DFT results

## HfAuNaO3 (#12), spin polarisation off
r²SCAN results
crystallographic density Dx: 8.79 g/cm3
cohesive energy of the solid: 5.59 eV/atom

## Cd2HgTe3 (#9)
r²SCAN results
crystallographic density Dx: 6.33 g/cm3
formation energy ΔEcp relative to the most competing phases: 4 meV/atom
cohesive energy of the solid: 2.01 eV/atom

## Fe4NiLi3O8 (#1)
r2SCAN+U results
crystallographic density Dx: 4.94 g/cm3
formation energy ΔEcp relative to the most competing phases: 36 meV/atom

## amorphous Se54Ge25Sb21
r2SCAN+rVV10 results
remark: a learned potential made the glass
dens.: 4.948 g/cm3
Young's modulus: 22.639 GPa
mean coordination: 2.777
bond length (mean): 2.542 Å
energy of formation ΔEf: -0.148 eV/atom

## Sc2Mg2Se5 (#164)
r2SCAN+rVV10 results
crystallographic density Dx: 3.89 g/cm3
formation energy ΔEcp relative to the most competing phases: 157 meV/atom
cohesive energy of the solid: 4.44 eV/atom

## Cr3ScTe6 (#163)
r2SCAN+rVV10 results
crystallographic density Dx: 6.03 g/cm3
formation energy ΔEcp relative to the most competing phases: 32 meV/atom
cohesive energy of the solid: 3.72 eV/atom
density of states at the Fermi energy: 0.14 per eV per atom

## YKGeS4 (#4)
r²SCAN results
crystallographic density Dx: 3.05 g/cm3
formation energy ΔEcp relative to the most competing phases: -20 meV/atom
cohesive energy of the solid: 4.42 eV/atom

## wurtzite magnesium telluride
r²SCAN results
crystallographic density Dx: 3.73 g/cm3
formation energy ΔEcp relative to the most competing phases: -526 meV/atom
cohesive energy of the solid: 3.05 eV/atom
measured: density 3.86 g/cm³ (wurtzite, calculated density); MgTe (phase not stated): cohesive energy 571 kJ/mol (heats of formation)

## Fe70B25Ni5 glass
r²SCAN results
remark: a learned potential made the glass
mass density ρm: 7.32 g/cm3

## ZnLiCsS2 (#119)
r²SCAN results
crystallographic density Dx: 3.865 g/cm3
mean nearest-neighbor separation: 2.647 Å
lattice parameter a: 4.044 Å
length of lattice vector c: 14.16 Å
mean bond length between the S site and its 4 nearest neighbours: 2.400 Å

## Ti3ZnC2 (P63/mmc)
r²SCAN results
crystallographic density Dx: 5.14 g/cm3
formation energy ΔEcp relative to the most competing phases: 31 meV/atom
cohesive energy of the solid: 5.90 eV/atom
density of states at the Fermi energy: 0.33 per eV per atom

## Ba3SrFe2O6 (C2)
r²SCAN results
crystallographic density Dx: 5.916 g/cm3
mean nearest-neighbor separation: 2.172 Å
lattice parameter a: 5.539 Å
b lattice parameter: 12.96 Å
length of lattice vector c: 5.535 Å
β angle of the conventional unit cell: 92.42 deg

## Cu2Ti4Ba (#123)
r²SCAN results
crystallographic density Dx: 4.90 g/cm3
formation energy ΔEcp relative to the most competing phases: 34 meV/atom
density of states at the Fermi energy: 0.59 per eV per atom

## Pd2Ca3 (#148)
r2SCAN+rVV10 results
crystallographic density Dx: 4.35 g/cm3
formation energy ΔEcp relative to the most competing phases: -18 meV/atom
cohesive energy of the solid: 3.70 eV/atom
density of states at the Fermi energy: 0.37 per eV per atom

## TaZrO4 (#14)
r²SCAN results
crystallographic density Dx: 7.54 g/cm3
formation energy ΔEcp relative to the most competing phases: 116 meV/atom
cohesive energy of the solid: 7.34 eV/atom
density of states at the Fermi energy: 0.49 per eV per atom

## W68Co12Si12Zr8 glass
r²SCAN results
remark: a learned potential made the glass
dens.: 15.135 g/cm3
mean coordination: 12.54
bond length (mean): 2.830 Å
energy of formation ΔEf: 0.187 eV/atom

## WTa6 (#148)
GGA-PBEsol results
crystallographic density Dx: 17.37 g/cm3
formation energy ΔEcp relative to the most competing phases: 14 meV/atom
density of states at the Fermi energy: 1.06 per eV per atom

## Sc2OS (R3m)
r²SCAN results
crystallographic density Dx: 4.01 g/cm3
formation energy ΔEcp relative to the most competing phases: 140 meV/atom
cohesive energy of the solid: 5.99 eV/atom

## TiNiO4 (#109)
r2SCAN+U results
crystallographic density Dx: 4.92 g/cm3

## ZnAg2Sb (#62)
r2SCAN+rVV10 results
crystallographic density Dx: 8.73 g/cm3
formation energy ΔEcp relative to the most competing phases: 110 meV/atom
cohesive energy of the solid: 2.63 eV/atom
density of states at the Fermi energy: 0.25 per eV per atom

## Ca2PBr (R-3m)
r2SCAN+rVV10 results
crystallographic density Dx: 2.98 g/cm3
formation energy ΔEcp relative to the most competing phases: -39 meV/atom
cohesive energy of the solid: 4.17 eV/atom

## MoZnN2 (#194)
r²SCAN results
crystallographic density Dx: 8.047 g/cm3
mean nearest-neighbor separation: 2.130 Å
lattice parameter a: 2.905 Å
length of lattice vector c: 10.69 Å
mean bond length between the Zn site and its 6 nearest neighbours: 2.174 Å

## Bi4Li2I (#166)
r2SCAN+rVV10 results
crystallographic density Dx: 7.57 g/cm3
formation energy ΔEcp relative to the most competing phases: 129 meV/atom
cohesive energy of the solid: 2.51 eV/atom
density of states at the Fermi energy: 0.39 per eV per atom

## Ag3ZnGa6 (P-3m1)
r²SCAN results
remark: elastically unstable
crystallographic density Dx: 7.92 g/cm3

## Pt7Ni2 (#162)
r²SCAN results
crystallographic density Dx: 18.79 g/cm3
formation energy ΔEcp relative to the most competing phases: 1 meV/atom
cohesive energy of the solid: 5.55 eV/atom
density of states at the Fermi energy: 0.65 per eV per atom

## AlCdSbTe (#160)
r²SCAN results
crystallographic density Dx: 5.03 g/cm3
formation energy ΔEcp relative to the most competing phases: 18 meV/atom
cohesive energy of the solid: 2.77 eV/atom

## Ti3HfN5 (#12)
r²SCAN results
crystallographic density Dx: 7.12 g/cm3
formation energy ΔEcp relative to the most competing phases: 29 meV/atom
cohesive energy of the solid: 6.72 eV/atom
density of states at the Fermi energy: 0.26 per eV per atom

## CaZnAsH (R-3m)
GGA-PBEsol results
crystallographic density Dx: 4.354 g/cm3
mean nearest-neighbor separation: 2.147 Å
lattice parameter a: 4.090 Å
length of lattice vector c: 28.65 Å
mean bond length between the As site and its 3 nearest neighbours: 2.471 Å

## Ni16Be8Si8H (Immm), no spin
r²SCAN results
crystallographic density Dx: 6.48 g/cm3
cohesive energy of the solid: 4.84 eV/atom
density of states at the Fermi energy: 0.369 per eV per atom

## IrTi5 (#65)
r²SCAN results
crystallographic density Dx: 7.36 g/cm3
formation energy ΔEcp relative to the most competing phases: 51 meV/atom
cohesive energy of the solid: 5.45 eV/atom
density of states at the Fermi energy: 0.84 per eV per atom

## SnFe3 (#221)
r²SCAN results
crystallographic density Dx: 8.49 g/cm3
formation energy ΔEcp relative to the most competing phases: 96 meV/atom
cohesive energy of the solid: 4.21 eV/atom
density of states at the Fermi energy: 0.39 per eV per atom

## K5O2Br3 (#54)
r2SCAN+rVV10 results
crystallographic density Dx: 2.68 g/cm3
formation energy ΔEcp relative to the most competing phases: 18 meV/atom
cohesive energy of the solid: 3.14 eV/atom